compound  space group  method  result  observed
YBiO2S  P3m1  r2SCAN shifted to the HSE06 gap  refractive index in the long-wavelength limit 2.54; high-frequency dielectric constant ε∞ 6.44; index of refraction n for 589 nm light 2.68; long-wavelength birefringence 0.065; birefringence at a wavelength of 589 nm 0.076; Abbe number 14  -
Ba6TeSe3S2  C2/m  r2SCAN+rVV10 shifted to the HSE06 gap  refractive index in the long-wavelength limit 2.20; high-frequency dielectric constant ε∞ 4.83; index of refraction n for 589 nm light 2.34; long-wavelength birefringence 0.002; birefringence at a wavelength of 589 nm 0.008; lowest photon energy with direct absorption coefficient α_dir ≥ 1 μm⁻¹ 2.84 eV  -
Sr3NiIrO6  #167  r2SCAN+U shifted to the HSE06 gap  refractive index in the long-wavelength limit 2.38; high-frequency dielectric constant ε∞ 5.65; long-wavelength birefringence 0.617; birefringence at a wavelength of 589 nm 1.271; lowest photon energy with direct absorption coefficient α_dir ≥ 1 μm⁻¹ 1.48 eV; calculated absorption onset energy minus bandgap 0.12 eV  -
Mn4(P4O13)(PO4)(P2O7)  #2  r2SCAN+U shifted to the HSE06 gap  refractive index in the long-wavelength limit 1.83; high-frequency dielectric constant ε∞ 3.34; index of refraction n for 589 nm light 1.97; long-wavelength birefringence 0.103; birefringence at a wavelength of 589 nm 0.183; lowest photon energy with direct absorption coefficient α_dir ≥ 1 μm⁻¹ 2.20 eV  -
CsSiTe3  Cc  r2SCAN+rVV10 shifted to the HSE06 gap  refractive index in the long-wavelength limit 2.71; high-frequency dielectric constant ε∞ 7.37; index of refraction n for 589 nm light 3.45; long-wavelength birefringence 0.513; birefringence at a wavelength of 589 nm 1.253; lowest photon energy with direct absorption coefficient α_dir ≥ 1 μm⁻¹ 1.91 eV  -
Ca2AsBr  C2/c  r2SCAN+rVV10 shifted to the HSE06 gap  refractive index in the long-wavelength limit 2.39; high-frequency dielectric constant ε∞ 5.70; index of refraction n for 589 nm light 2.67; long-wavelength birefringence 0.043; birefringence at a wavelength of 589 nm 0.150; lowest photon energy with direct absorption coefficient α_dir ≥ 1 μm⁻¹ 2.35 eV  -
CdNpCl6  C2/m  r2SCAN+rVV10 shifted to the HSE06 gap  refractive index in the long-wavelength limit 1.84; high-frequency dielectric constant ε∞ 3.38; index of refraction n for 589 nm light 1.88; long-wavelength birefringence 0.055; birefringence at a wavelength of 589 nm 0.063; Abbe number 30  -
A-site-ordered perovskite LaMn3Cr4O12  -  r2SCAN+U shifted to the HSE06 gap  refractive index in the long-wavelength limit 2.30; high-frequency dielectric constant ε∞ 5.27; index of refraction n for 589 nm light 2.39; Abbe number 17; lowest photon energy with direct absorption coefficient α_dir ≥ 1 μm⁻¹ 3.31 eV; calculated absorption onset energy minus bandgap 0.00 eV  -
Sc(NO3)2(OH)·3H2O  #2  r2SCAN+rVV10 shifted to the HSE06 gap  refractive index in the long-wavelength limit 1.60; high-frequency dielectric constant ε∞ 2.57; index of refraction n for 589 nm light 1.62; long-wavelength birefringence 0.268; birefringence at a wavelength of 589 nm 0.286; Abbe number 45  ScOH(NO3)2(H2O)3 (phase not stated): refractive index 1.464 (at 589 nm, least principal value)
K2Li2USe4  #12  r2SCAN+rVV10 shifted to the HSE06 gap  refractive index in the long-wavelength limit 2.13; high-frequency dielectric constant ε∞ 4.53; index of refraction n for 589 nm light 2.23; long-wavelength birefringence 0.155; birefringence at a wavelength of 589 nm 0.235; lowest photon energy with direct absorption coefficient α_dir ≥ 1 μm⁻¹ 2.71 eV  -
C34H26  #2  r2SCAN+rVV10 shifted to the HSE06 gap  refractive index in the long-wavelength limit 1.89; high-frequency dielectric constant ε∞ 3.57; index of refraction n for 589 nm light 2.02; long-wavelength birefringence 0.432; birefringence at a wavelength of 589 nm 0.614; Abbe number 6.8  -
Bi2(AsO5)(OH)  #8  r2SCAN shifted to the HSE06 gap  refractive index in the long-wavelength limit 2.13; high-frequency dielectric constant ε∞ 4.55; index of refraction n for 589 nm light 2.19; long-wavelength birefringence 0.147; birefringence at a wavelength of 589 nm 0.163; Abbe number 28  -
Mn2O(BO3)  P21/c  r2SCAN+U shifted to the HSE06 gap  refractive index in the long-wavelength limit 2.05; high-frequency dielectric constant ε∞ 4.19; index of refraction n for 589 nm light 2.24; long-wavelength birefringence 0.305; birefringence at a wavelength of 589 nm 0.573; lowest photon energy with direct absorption coefficient α_dir ≥ 1 μm⁻¹ 2.51 eV  -
C24H20N2O10  #1  r2SCAN+rVV10 shifted to the HSE06 gap  refractive index in the long-wavelength limit 1.79; high-frequency dielectric constant ε∞ 3.20; index of refraction n for 589 nm light 1.86; long-wavelength birefringence 0.488; birefringence at a wavelength of 589 nm 0.584; Abbe number 14  -
MgO  #156  r2SCAN shifted to the HSE06 gap  refractive index in the long-wavelength limit 1.64; high-frequency dielectric constant ε∞ 2.67; index of refraction n for 589 nm light 1.66; long-wavelength birefringence 0.008; birefringence at a wavelength of 589 nm 0.009; Abbe number 44  MgO (Fm-3m): refractive index 1.66 (polycrystal, at 4300 nm, hot-pressed), electronic permittivity 2.95 (square of refractive index)
C19H17NS2  #2  r2SCAN+rVV10 shifted to the HSE06 gap  refractive index in the long-wavelength limit 1.84; high-frequency dielectric constant ε∞ 3.38; index of refraction n for 589 nm light 1.89; long-wavelength birefringence 0.052; birefringence at a wavelength of 589 nm 0.061; Abbe number 20  -
FrSr2Ta3O10  #123  r2SCAN shifted to the HSE06 gap  refractive index in the long-wavelength limit 1.97; high-frequency dielectric constant ε∞ 3.87; index of refraction n for 589 nm light 2.01; long-wavelength birefringence 0.055; birefringence at a wavelength of 589 nm 0.054; Abbe number 35  -
Ra3SrBi2O9  P-3m1  r2SCAN shifted to the HSE06 gap  refractive index in the long-wavelength limit 2.20; high-frequency dielectric constant ε∞ 4.84; index of refraction n for 589 nm light 2.43; long-wavelength birefringence 0.013; birefringence at a wavelength of 589 nm 0.079; lowest photon energy with direct absorption coefficient α_dir ≥ 1 μm⁻¹ 1.73 eV  -
BaSrMnSe3  Cmcm  r2SCAN+rVV10 shifted to the HSE06 gap  refractive index in the long-wavelength limit 2.27; high-frequency dielectric constant ε∞ 5.16; index of refraction n for 589 nm light 2.41; long-wavelength birefringence 0.047; birefringence at a wavelength of 589 nm 0.066; lowest photon energy with direct absorption coefficient α_dir ≥ 1 μm⁻¹ 3.18 eV  -
K3NaPu2O9  #164  r2SCAN shifted to the HSE06 gap  refractive index in the long-wavelength limit 2.17; high-frequency dielectric constant ε∞ 4.71; index of refraction n for 589 nm light 2.34; long-wavelength birefringence 0.016; birefringence at a wavelength of 589 nm 0.027; Abbe number 7.5  -
VNICl3  #2  r2SCAN+U+rVV10 shifted to the HSE06 gap  refractive index in the long-wavelength limit 2.24; high-frequency dielectric constant ε∞ 5.03; index of refraction n for 589 nm light 2.47; long-wavelength birefringence 0.670; birefringence at a wavelength of 589 nm 0.846; lowest photon energy with direct absorption coefficient α_dir ≥ 1 μm⁻¹ 2.43 eV  -
Sc2CBr2  #166  r2SCAN+rVV10 shifted to the HSE06 gap  refractive index in the long-wavelength limit 2.67; high-frequency dielectric constant ε∞ 7.12; index of refraction n for 589 nm light 3.60; long-wavelength birefringence 0.255; birefringence at a wavelength of 589 nm 1.193; lowest photon energy with direct absorption coefficient α_dir ≥ 1 μm⁻¹ 2.01 eV  -
Rb3CaHg2F9  #164  r2SCAN shifted to the HSE06 gap  refractive index in the long-wavelength limit 1.54; high-frequency dielectric constant ε∞ 2.38; index of refraction n for 589 nm light 1.56; long-wavelength birefringence 0.004; birefringence at a wavelength of 589 nm 0.006; Abbe number 42  -
RbInCrBr6  #149  r2SCAN+U+rVV10 shifted to the HSE06 gap  refractive index in the long-wavelength limit 2.02; high-frequency dielectric constant ε∞ 4.08; index of refraction n for 589 nm light 2.24; long-wavelength birefringence 0.135; birefringence at a wavelength of 589 nm 0.418; lowest photon energy with direct absorption coefficient α_dir ≥ 1 μm⁻¹ 0.94 eV  -
NaHg2GaCl4  #1  r2SCAN+rVV10 shifted to the HSE06 gap  refractive index in the long-wavelength limit 1.99; high-frequency dielectric constant ε∞ 3.97; index of refraction n for 589 nm light 2.10; long-wavelength birefringence 0.212; birefringence at a wavelength of 589 nm 0.322; Abbe number 11  -
Sb3O4F  #13  r2SCAN shifted to the HSE06 gap  refractive index in the long-wavelength limit 2.10; high-frequency dielectric constant ε∞ 4.39; index of refraction n for 589 nm light 2.17; long-wavelength birefringence 0.150; birefringence at a wavelength of 589 nm 0.177; Abbe number 20  -
NaPmSe2  #166  r2SCAN+rVV10 shifted to the HSE06 gap  refractive index in the long-wavelength limit 2.39; high-frequency dielectric constant ε∞ 5.70; index of refraction n for 589 nm light 2.56; long-wavelength birefringence 0.137; birefringence at a wavelength of 589 nm 0.185; lowest photon energy with direct absorption coefficient α_dir ≥ 1 μm⁻¹ 3.39 eV  -
PaOBr3  #12  r2SCAN+rVV10 shifted to the HSE06 gap  refractive index in the long-wavelength limit 2.07; high-frequency dielectric constant ε∞ 4.28; index of refraction n for 589 nm light 2.17; long-wavelength birefringence 0.245; birefringence at a wavelength of 589 nm 0.287; Abbe number 13  -
HfBr2Cl6  C2/c  r2SCAN+rVV10 shifted to the HSE06 gap  refractive index in the long-wavelength limit 1.96; high-frequency dielectric constant ε∞ 3.83; index of refraction n for 589 nm light 2.03; long-wavelength birefringence 0.363; birefringence at a wavelength of 589 nm 0.430; Abbe number 18  -
CaAl2O(BO3)2  #167  r2SCAN shifted to the HSE06 gap  refractive index in the long-wavelength limit 1.53; high-frequency dielectric constant ε∞ 2.35; index of refraction n for 589 nm light 1.54; long-wavelength birefringence 0.044; birefringence at a wavelength of 589 nm 0.046; Abbe number 72  -
C10H12N2O3S  #2  r2SCAN+rVV10 shifted to the HSE06 gap  refractive index in the long-wavelength limit 1.87; high-frequency dielectric constant ε∞ 3.51; index of refraction n for 589 nm light 2.02; long-wavelength birefringence 0.659; birefringence at a wavelength of 589 nm 0.953; lowest photon energy with direct absorption coefficient α_dir ≥ 1 μm⁻¹ 2.84 eV  -
BiGaO3  #8  r2SCAN shifted to the HSE06 gap + SOC  refractive index in the long-wavelength limit 2.26; high-frequency dielectric constant ε∞ 5.11; index of refraction n for 589 nm light 2.35; long-wavelength birefringence 0.159; birefringence at a wavelength of 589 nm 0.192; Abbe number 19  -